DFT results

We ran WC on Ta2Ru (space group P-3m1, No. 164) and found that its ΔE_f is -0.27 eV per atom. We ran DFT-r2SCAN on CdCo2Se4 (space group Fd-3m, No. 227) and found that its ΔE_f is -0.41 eV per atom. We ran rVV10 on V2Sn2S7Se (space group P3m1, No. 156) and found that its ΔE_f is -0.63 eV per atom. We ran r2SCAN+rVV10 on CeScSb (space group I4/mmm) and found that its ΔE_f is -0.96 eV per atom. We ran DFT-HSE06 on Ruddlesden-Popper Sr2TiO4 (space group I4/mmm) and found that its ΔE_f is -3.16 eV per atom. In experiments on it, the formation enthalpy is -2309.2 kJ/mol (298 K). We ran DFT-r2SCAN on NaLaPdO3 (space group C2/m, No. 12) and found that its ΔE_f is -2.15 eV per atom. When Hf2Sn3S10 (space group P-3m1, No. 164) is calculated with MACE-MPA-0+D3(BJ) (machine-learned potential), the ΔE_f is -1.01 eV per atom. We ran r2SCAN+rVV10 on C15H15ClF3NO3S (space group P-1, No. 2) and found that its ΔE_f is -0.37 eV per atom. When V17S32 (space group P1, No. 1) is calculated with DFT-r2SCAN, the ΔE_f is -1.06 eV per atom. We ran PET-MAD-S 1.6 (machine-learned potential) on PdHgIn4 (space group Imma, No. 74) and found that its ΔE_f is -0.26 eV per atom. We ran DFT-r2SCAN on TiFe2Zn (space group P4/mmm, No. 123) and found that its ΔE_f is -0.06 eV per atom. We ran TM on LaAuGe (space group P63/mmc, No. 194) (remark: doubtful: it includes the strain energy of another functional's geometry) and found that its ΔE_f is -0.88 eV per atom.